First-principles data

| formula | symmetry | theory | result |
|---|---|---|---|
| SnAlLiSe4 | I-4, No. 82 | r²SCAN | unit cell volume 375.3 Å³; number of atoms in the cell 14 |
| BiAsO4 | P21/c | r²SCAN | volume of the unit cell 323.8 Å³; number of atoms in the cell 24 |
| Sr2SiO4 | I4/mmm, No. 139 | GGA-PBEsol | cell volume V 166.2 Å³; number of formula units Z 2; volume per atom 11.87 Å³ |
| Y2GeTe4 | C2/m, No. 12 | r²SCAN+rVV10 | unit cell volume (Z = 2) 456.1 Å³; volume per atom 32.58 Å³ |
| HgSnSeTe | Pm, No. 6 | LDA | volume of the unit cell 106.3 Å³; number of atoms in the cell 4 |
| CdTmCsTe3 | Cmcm, No. 63 | LAK | unit cell volume 941.0 Å³; number of atoms in the cell 24 |
| zinc-blende LiCl | - | MACE-MPA-0 (machine-learned potential) | cell volume 172.1 Å³; number of atoms in the cell 8 |
| Rh2MgCaN2 | P4/mmm, No. 123 | WC | unit-cell volume 85.30 Å³; number of atoms in the cell 6; volume per atom 14.22 Å³ |